CuPdAu7 (P312) by DFT-PBEsol → unit cell volume (9 atoms) 147.9 Å³, volume per atom 16.43 Å³
SrSn2O3 (Pcca) by r2SCAN+rVV10 → cell volume V 538.8 Å³, number of atoms in the cell 24, volume per atom 22.45 Å³
ordered Ta0.75Nb0.25C (Pm-3m) by PET-MAD-S 1.6 (machine-learned potential) → conventional cell volume (8 atoms) 89.15 Å³
ordered HfTa1.5Nb0.5C3 (Cm) by DFT-PBE → volume of the unit cell (24 atoms) 278.9 Å³
Rb5Li6B11O22 (C2) by vdW-DF-cx → cell volume V (88 atoms) 1101 Å³
hexagonal WO3 (P6/mmm) by PET-OMat-S (machine-learned potential) → conventional cell volume 187.9 Å³, number of atoms in the cell 12, volume per atom 15.66 Å³
Pb3SnO6 (R-3) by DFT-PBEsol → cell volume (hexagonal axes, Z = 3) 432.5 Å³
In3Ga3Sn (R-3) by DFT-r2SCAN → volume of the conventional unit cell (hexagonal axes) 998.3 Å³, number of formula units Z 6